Calculated properties

| compound | symmetry | theory | result |
|---|---|---|---|
| InGa2N3 | P3m1, no. 156 | r²SCAN | cell volume (Z = 1) 76.43 Å³ |
| Sr3MgAg2 | P4/mmm, no. 123 | HISS | unit cell volume (Z = 1) 200.5 Å³; volume per atom 33.42 Å³ |